DFT results

Within r2SCAN, the dilute limit of Al doping in η-carbide-type W3Fe3N (remark: it replaces Fe) is found to have a solution enthalpy at the solid solubility limit of 1.18 eV and a volume change of the host lattice of 1.8 Å³ per solute atom. A dilute Ag solute in Ti2AlC MAX phase [P63/mmc] was studied in r2SCAN (remark: it replaces Al), where its solution enthalpy at the solid solubility limit equals 0.57 eV and its volume change of the host lattice equals 0.6 Å³ per solute atom. Within r2SCAN, the dilute limit of Si doping in monoclinic Hf5TaC6 [C2/m] (remark: it replaces C) is found to have a solution enthalpy at the solid solubility limit of 3.10 eV and a volume change of the host lattice of 11.5 Å³ per solute atom. Within r2SCAN, the dilute limit of Si doping in tetragonal Ce2PtIn8 [P4/mmm] (remark: it replaces In) is found to have a solution enthalpy at the solid solubility limit of 0.78 eV and a volume change of the host lattice of -9.2 Å³ per solute atom. Within r2SCAN, the dilute limit of Sn doping in monoclinic V3Se4 [C2/m] (remark: it replaces V) is found to have a solution enthalpy at the solid solubility limit of 0.89 eV and a volume change of the host lattice of 15.9 Å³ per solute atom. Within r2SCAN, the dilute limit of Si doping in rock-salt zirconium(III) nitride (remark: it replaces Zr) is found to have a solution enthalpy at the solid solubility limit of 3.37 eV and a volume change of the host lattice of -6.5 Å³ per solute atom. A dilute N solute on B's site in Co2B [I4/mcm] was studied in r2SCAN, where its solution enthalpy at the solid solubility limit equals 4.39 eV, its volume change of the host lattice equals 0.3 Å³ per solute atom and its magnetic moment of the solute atom equals 0.1 Bohr magnetons. Within r2SCAN, a dilute Cu solute in Cr2AlC MAX phase [P63/mmc] (remark: it replaces Al) is found to have a solution enthalpy at the solid solubility limit of 0.63 eV and a volume change of the host lattice of -0.9 Å³ per solute atom.